We ran PET-OMAD-S+D3(BJ) (machine-learned potential) on a sheet of CaZnAsCl (R-3m) (1 layer) and found that its cleavage energy is 0.39 J/m².
When a two-dimensional (2D) nanosheet of tin platinum sulfide Sn2PtS6 (C2/m) (1-layer) is calculated with MACE-MPA-0+D3(BJ) (machine-learned potential), the cleavage energy is 0.47 J/m².
When a two-dimensional (2D) nanosheet of zirconium titanium selenide ZrTi2Se6 (C2/m) (2L) is calculated with r²SCAN+D3(BJ), the cleavage energy is 0.37 J/m².
We ran r²SCAN+D3(BJ) on a two-dimensional (2D) nanosheet of gallium tin iodide Ga2SnI6 (R3) (1-layer) and found that its cleavage energy is 0.17 J/m².
We ran SevenNet-0+D3(BJ) (machine-learned potential) on a two-dimensional (2D) nanosheet of scandium selenide Sc2Se3 (R-3m) (2L) and found that its cleavage energy is 0.40 J/m².
When a two-dimensional (2D) nanosheet of Hf3S2Se2Te2 (C2) (1-layer) is calculated with r²SCAN+D3(BJ), the cleavage energy is 0.29 J/m².
We ran r²SCAN+D3(BJ) on a two-dimensional (2D) nanosheet of CoC4N2H8O4 (C2/m) (2L) (remark: doubtful: two programs disagree under rVV10) and found that its cleavage energy is 0.45 J/m².
When a two-dimensional (2D) nanosheet of tantalum molybdenum selenide TaMoSe4 (Pmma) (1-layer) is calculated with rVV10, the cleavage energy is 0.48 J/m².
We ran r²SCAN+rVV10 on a sheet of H2CoO2 (P-3m1) (3 layers) and found that its cleavage energy is 0.72 J/m².
We ran rVV10 on a two-dimensional (2D) nanosheet of W4MoS6Te4 (Cm) (1-layer) and found that its cleavage energy is 0.43 J/m².
We ran rVV10 on a two-dimensional (2D) nanosheet of vanadium telluride V3Te2 (I4/mmm) (1-layer) and found that its cleavage energy is 0.54 J/m².
We ran PET-MAD-S 1.6+D3(BJ) (machine-learned potential) on a two-dimensional (2D) nanosheet of copper aluminum telluride CuAlTe2 (Pm) (2L) and found that its cleavage energy is 0.30 J/m².
We ran PET-OMAD-S+D3(BJ) (machine-learned potential) on a two-dimensional (2D) nanosheet of Hf3TiS4Se4 (Cm) (2L) and found that its cleavage energy is 0.74 J/m².
When a sheet of InCrS3 (Cmc21) (1 layer) is calculated with r²SCAN+rVV10, the cleavage energy is 0.35 J/m².
We ran PET-OMat-S+D3(BJ) (machine-learned potential) on a two-dimensional (2D) nanosheet of Sb2SSe2 (R3m) (1-layer) and found that its cleavage energy is 0.35 J/m².
We ran rev-vdW-DF2 on a two-dimensional (2D) nanosheet of molybdenum rhenium sulfide MoReS4 (Pc) (1-layer) and found that its cleavage energy is 0.40 J/m².